DFT results

When rhombohedral Sc₂STe₂ (R3̄m) is calculated with rev-vdW-DF2, the conventional cell volume (hexagonal axes) is 378.7 Å³ and the number of formula units Z is 3.
When monoclinic Si₃CO₈ (C2) is calculated with PBEsol, the conventional cell volume is 280.9 Å³, the number of atoms in the cell is 24 and the volume per atom is 11.71 Å³.
We ran BEEF-vdW on C11b Hf₂Cu and found that its conventional cell volume (6 atoms) is 113.7 Å³.
When cubic Sr₂ZrTiO₆ (Fm3̄m) is calculated with LDA, the conventional cell volume is 504.1 Å³ and the number of formula units Z is 4.
When orthorhombic Mg₂Cd₃Se₂Te₃ (F222) is calculated with PBEsol, the conventional cell volume is 1255 Å³ and the number of formula units Z is 4.
When orthorhombic InCu₃O₂ (Pmma) is calculated with r²SCAN, the conventional cell volume (12 atoms) is 185.3 Å³.
We ran MS2 on AlB2-type vanadium diboride (P6/mmm) and found that its conventional cell volume is 23.37 Å³ and its number of formula units Z is 1.
When monoclinic YGa₂AlN₄ (Pm) is calculated with LDA, the conventional cell volume (8 atoms) is 99.42 Å³ and the volume per atom is 12.43 Å³.